DFT results

r2SCAN+rVV10 gives Li3P (trilithium phosphide) in Fm-3m, cubic a volume of the conventional unit cell of 207.4 Å³, a number of atoms in the cell of 16 and a volume per atom of 12.96 Å³.